First-principles data

We ran DFT (r2SCAN) on La15Mg4Al [P4/mmm] and found that its nearest-neighbour La–La distance is 3.28 Å, its first-neighbor distance r(La–Al) is 3.45 Å and its first-neighbor distance r(La–Mg) is 3.49 Å. We ran DFT (r2SCAN) on La5Zn4 [No. 12] and found that its nearest-neighbour Zn–Zn distance is 2.62 Å and its first-neighbor distance r(La–Zn) is 3.05 Å. When BaGa2MgPt [No. 44] is calculated with DFT (r2SCAN), the first-neighbor distance r(Pt–Ga) is 2.54 Å, the first-neighbor distance r(Mg–Pt) is 2.65 Å and the first-neighbor distance r(Ba–Ga) is 3.43 Å. When C19H14N2O2 [No. 2] is calculated with r2SCAN+rVV10, the first-neighbor distance r(C–H) is 1.08 Å, the first-neighbor distance r(C–O) is 1.23 Å, the first-neighbor distance r(C–N) is 1.29 Å and the nearest-neighbour C–C distance is 1.33 Å. We ran DFT (r2SCAN) on Ti6InAl [P-6m2] and found that its nearest-neighbour Ti–Ti distance is 2.86 Å, its first-neighbor distance r(Ti–Al) is 2.89 Å and its first-neighbor distance r(Ti–In) is 2.91 Å. We ran r2SCAN+U on CaF8LiU [No. 82] and found that its first-neighbor distance r(Li–F) is 1.90 Å, its first-neighbor distance r(U–F) is 2.17 Å and its first-neighbor distance r(Ca–F) is 2.29 Å. We ran r2SCAN+U+rVV10 on Cl8Cu2MnPb [No. 2] and found that its first-neighbor distance r(Cu–Cl) is 2.20 Å, its first-neighbor distance r(Mn–Cl) is 2.34 Å and its first-neighbor distance r(Pb–Cl) is 2.86 Å. When K2IrS2 [Immm] is calculated with DFT (r2SCAN), the first-neighbor distance r(Ir–S) is 2.34 Å and the first-neighbor distance r(K–S) is 3.27 Å. When CaIr2Y2 [No. 127] is calculated with DFT (r2SCAN), the first-neighbor distance r(Y–Ir) is 2.94 Å and the first-neighbor distance r(Ca–Ir) is 3.03 Å. When Y2MnRh3 [R-3m] is calculated with DFT (r2SCAN), the first-neighbor distance r(Mn–Rh) is 2.57 Å and the first-neighbor distance r(Y–Rh) is 2.94 Å. When As2La3Se [No. 71] is calculated with r2SCAN+rVV10, the first-neighbor distance r(La–As) is 3.04 Å and the first-neighbor distance r(La–Se) is 3.07 Å. When Ca2Ni9Sr [No. 166] is calculated with DFT (r2SCAN), the nearest-neighbour Ni–Ni distance is 2.41 Å, the first-neighbor distance r(Ca–Ni) is 2.89 Å and the first-neighbor distance r(Sr–Ni) is 2.90 Å. We ran DFT (r2SCAN) on Al6Au2Ca2Si3 [No. 107] and found that its nearest-neighbour Si–Si distance is 2.41 Å, its first-neighbor distance r(Au–Si) is 2.47 Å, its first-neighbor distance r(Au–Al) is 2.54 Å, its first-neighbor distance r(Al–Si) is 2.55 Å, its first-neighbor distance r(Ca–Si) is 3.18 Å and its first-neighbor distance r(Ca–Au) is 3.22 Å. When CaLiO4P [No. 159] is calculated with DFT (r2SCAN), the first-neighbor distance r(P–O) is 1.53 Å, the first-neighbor distance r(Li–O) is 1.89 Å and the first-neighbor distance r(Ca–O) is 2.33 Å. When InSe [No. 140] is calculated with r2SCAN+rVV10, the first-neighbor distance r(In–Se) is 2.62 Å and the nearest-neighbour In–In distance is 3.39 Å. When AsO5PuTl [No. 15] is calculated with DFT (r2SCAN), the first-neighbor distance r(As–O) is 1.69 Å, the first-neighbor distance r(Pu–O) is 2.09 Å and the first-neighbor distance r(Tl–O) is 2.65 Å. We ran r2SCAN+rVV10 on Cl8H2RbTe [No. 2] and found that its first-neighbor distance r(H–Cl) is 1.30 Å, its first-neighbor distance r(Te–Cl) is 2.45 Å and its first-neighbor distance r(Rb–Cl) is 3.23 Å. When Al6Rh5Ru [No. 71] is calculated with DFT (r2SCAN), the first-neighbor distance r(Ru–Al) is 2.56 Å and the first-neighbor distance r(Rh–Al) is 2.57 Å. When FrTl4Cl5 [Immm] is calculated with r2SCAN+rVV10, the first-neighbor distance r(Tl–Cl) is 3.12 Å and the first-neighbor distance r(Fr–Cl) is 3.27 Å. We ran DFT (r2SCAN) on Ce4Pd10In21 [C2/m] and found that its first-neighbor distance r(Pd–In) is 2.67 Å and its first-neighbor distance r(Ce–In) is 3.20 Å. When La2PtAuGe4 [Amm2] is calculated with DFT (r2SCAN), the first-neighbor distance r(Pt–Ge) is 2.48 Å, the first-neighbor distance r(Au–Ge) is 2.50 Å, the first-neighbor distance r(La–Ge) is 3.25 Å and the first-neighbor distance r(La–Au) is 3.35 Å. When C12H11Fe2NO8S2 [No. 2] is calculated with r2SCAN+rVV10, the first-neighbor distance r(H–C) is 1.09 Å, the first-neighbor distance r(C–O) is 1.15 Å, the first-neighbor distance r(N–C) is 1.41 Å, the first-neighbor distance r(Fe–C) is 1.76 Å and the first-neighbor distance r(C–S) is 1.88 Å. When AgGa2SrZn [No. 119] is calculated with DFT (r2SCAN), the nearest-neighbour Ga–Ga distance is 2.56 Å, the first-neighbor distance r(Ag–Ga) is 2.61 Å, the first-neighbor distance r(Zn–Ga) is 2.61 Å and the first-neighbor distance r(Sr–Ga) is 3.41 Å. When Ag2BaMg2Sn2 [No. 166] is calculated with DFT (r2SCAN), the first-neighbor distance r(Ag–Sn) is 2.83 Å, the first-neighbor distance r(Mg–Ag) is 2.87 Å and the first-neighbor distance r(Ba–Sn) is 3.60 Å.